Ta2Ni4Al3Ge3 [I4/mmm] / PBEsol+DMFT / largest persistent d-electron local moment in the paramagnet 0.000 μ_B / highest instantaneous on-site magnetic moment of the d electrons 0.919 μ_B / quasiparticle mass enhancement 1.053
FeCo2 [P-3m1] / PBEsol+DMFT / largest persistent d-electron local moment in the paramagnet 2.261 μ_B / highest instantaneous on-site magnetic moment of the d electrons 2.591 μ_B
Fe2Ga2S5 [P-3m1] / PBEsol+DMFT (remark: not the ground state) / largest persistent d-electron local moment in the paramagnet 3.760 μ_B / highest instantaneous on-site magnetic moment of the d electrons 3.797 μ_B
Mn2Ge [P-62m] / PBEsol+DMFT / largest persistent d-electron local moment in the paramagnet 2.998 μ_B / highest instantaneous on-site magnetic moment of the d electrons 3.277 μ_B